{"formula": "CsTmCoS3 (cesium thulium cobalt sulfide)", "sg": "#63", "case": "at T = 300 K", "xc": "r2SCAN+rVV10", "cutoff frequency for 50% of the phonon heat transport in 100 nm grains [cm^-1]": 62, "cutoff frequency for 90% of the phonon heat transport in 100 nm grains [cm^-1]": 130}
{"formula": "Cu2ZnMnS4 (copper zinc manganese sulfide)", "sg": "#121", "case": "at T = 300 K", "xc": "r²SCAN", "cutoff frequency for 50% of the phonon heat transport in 100 nm grains [cm^-1]": 55, "cutoff frequency for 90% of the phonon heat transport in 100 nm grains [cm^-1]": 124}
{"formula": "Mg3Fe2O7 (magnesium iron oxide)", "sg": "#36", "case": "at T = 300 K", "xc": "r2SCAN+U", "cutoff frequency for 50% of the phonon heat transport in 100 nm grains [cm^-1]": 87, "cutoff frequency for 90% of the phonon heat transport in 100 nm grains [cm^-1]": 324}
{"formula": "SrLaMo2O8 (strontium lanthanum molybdenum oxide)", "sg": "#82", "case": "at T = 600 K", "xc": "r2SCAN+U", "cutoff frequency for 50% of the phonon heat transport in 100 nm grains [cm^-1]": 58, "cutoff frequency for 90% of the phonon heat transport in 100 nm grains [cm^-1]": 218}
{"formula": "K2SnAs2S6", "sg": "#147", "case": "at T = 300 K", "xc": "r2SCAN+rVV10", "cutoff frequency for 50% of the phonon heat transport in 100 nm grains [cm^-1]": 46, "cutoff frequency for 90% of the phonon heat transport in 100 nm grains [cm^-1]": 123}
{"formula": "CrSnAsO6", "sg": "P42nm", "case": "at 600 K", "xc": "r2SCAN+U", "cutoff frequency for 50% of the phonon heat transport in 100 nm grains [cm^-1]": 118, "cutoff frequency for 90% of the phonon heat transport in 100 nm grains [cm^-1]": 282}
{"formula": "Ba2Bi2Si4O13", "sg": "#15", "case": "at T = 300 K", "xc": "r²SCAN", "cutoff frequency for 50% of the phonon heat transport in 100 nm grains [cm^-1]": 45, "cutoff frequency for 90% of the phonon heat transport in 100 nm grains [cm^-1]": 307}
{"formula": "K2Zn(SeO3)2", "sg": "#166", "case": "at T = 300 K", "xc": "r²SCAN", "cutoff frequency for 50% of the phonon heat transport in 100 nm grains [cm^-1]": 74, "cutoff frequency for 90% of the phonon heat transport in 100 nm grains [cm^-1]": 214}
{"formula": "CaIn2As2", "sg": "R-3m", "case": "at 300 K", "xc": "r2SCAN+rVV10", "cutoff frequency for 50% of the phonon heat transport in 100 nm grains [cm^-1]": 57, "cutoff frequency for 90% of the phonon heat transport in 100 nm grains [cm^-1]": 157}
{"formula": "Mg2Ge2As3P", "sg": "#5", "case": "at T = 600 K", "xc": "r²SCAN", "cutoff frequency for 50% of the phonon heat transport in 100 nm grains [cm^-1]": 60, "cutoff frequency for 90% of the phonon heat transport in 100 nm grains [cm^-1]": 133}
{"formula": "intermetallic SrCaPb", "sg": "#62", "case": "at T = 600 K", "xc": "r²SCAN", "cutoff frequency for 50% of the phonon heat transport in 100 nm grains [cm^-1]": 37, "cutoff frequency for 90% of the phonon heat transport in 100 nm grains [cm^-1]": 67}
{"formula": "chromium dinitride", "sg": "#187", "case": "at T = 300 K", "xc": "r²SCAN", "cutoff frequency for 50% of the phonon heat transport in 100 nm grains [cm^-1]": 287, "cutoff frequency for 90% of the phonon heat transport in 100 nm grains [cm^-1]": 448}
{"formula": "Ag2MnSiSe4", "sg": "#31", "case": "at T = 300 K", "xc": "r2SCAN+rVV10", "cutoff frequency for 50% of the phonon heat transport in 100 nm grains [cm^-1]": 27, "cutoff frequency for 90% of the phonon heat transport in 100 nm grains [cm^-1]": 126}
{"formula": "Sr3Ge2P4", "sg": "#14", "case": "at T = 300 K", "xc": "r2SCAN+rVV10", "cutoff frequency for 50% of the phonon heat transport in 100 nm grains [cm^-1]": 57, "cutoff frequency for 90% of the phonon heat transport in 100 nm grains [cm^-1]": 102}
{"formula": "AgZnInTe3 (silver zinc indium telluride)", "sg": "#8", "case": "at T = 300 K", "xc": "r2SCAN+rVV10", "cutoff frequency for 50% of the phonon heat transport in 100 nm grains [cm^-1]": 37, "cutoff frequency for 90% of the phonon heat transport in 100 nm grains [cm^-1]": 79}
{"formula": "NaGdSe2 (sodium gadolinium selenide)", "sg": "#166", "case": "at T = 300 K", "xc": "r2SCAN+rVV10", "cutoff frequency for 50% of the phonon heat transport in 100 nm grains [cm^-1]": 70, "cutoff frequency for 90% of the phonon heat transport in 100 nm grains [cm^-1]": 140}
{"formula": "NaTlO2", "sg": "R-3m", "case": "at 300 K", "xc": "r²SCAN", "cutoff frequency for 50% of the phonon heat transport in 100 nm grains [cm^-1]": 82, "cutoff frequency for 90% of the phonon heat transport in 100 nm grains [cm^-1]": 246}
{"formula": "Ba2HfZrN4", "sg": "P4mm", "case": "at 600 K", "xc": "r²SCAN", "cutoff frequency for 50% of the phonon heat transport in 100 nm grains [cm^-1]": 95, "cutoff frequency for 90% of the phonon heat transport in 100 nm grains [cm^-1]": 502}
{"formula": "Ta2PdSe2S4", "sg": "C2/m", "case": "at 300 K", "xc": "r2SCAN+rVV10", "cutoff frequency for 50% of the phonon heat transport in 100 nm grains [cm^-1]": 62, "cutoff frequency for 90% of the phonon heat transport in 100 nm grains [cm^-1]": 154}
{"formula": "Ba3Se2S", "sg": "#15", "case": "at T = 600 K", "xc": "r2SCAN+rVV10", "cutoff frequency for 50% of the phonon heat transport in 100 nm grains [cm^-1]": 50, "cutoff frequency for 90% of the phonon heat transport in 100 nm grains [cm^-1]": 90}
{"formula": "Sr2CaAl2P4", "sg": "C2/m", "case": "at 300 K", "xc": "r²SCAN", "cutoff frequency for 50% of the phonon heat transport in 100 nm grains [cm^-1]": 86, "cutoff frequency for 90% of the phonon heat transport in 100 nm grains [cm^-1]": 228}
{"formula": "AgB3O5", "sg": "Pna21", "case": "at 600 K", "xc": "r²SCAN", "cutoff frequency for 50% of the phonon heat transport in 100 nm grains [cm^-1]": 315, "cutoff frequency for 90% of the phonon heat transport in 100 nm grains [cm^-1]": 888}
{"formula": "AlIrF6 (aluminum iridium fluoride)", "sg": "#148", "case": "at T = 300 K", "xc": "r²SCAN", "cutoff frequency for 50% of the phonon heat transport in 100 nm grains [cm^-1]": 85, "cutoff frequency for 90% of the phonon heat transport in 100 nm grains [cm^-1]": 243}
{"formula": "MgZn2O3 (magnesium zinc oxide)", "sg": "#9", "case": "at T = 300 K", "xc": "r²SCAN", "cutoff frequency for 50% of the phonon heat transport in 100 nm grains [cm^-1]": 88, "cutoff frequency for 90% of the phonon heat transport in 100 nm grains [cm^-1]": 176}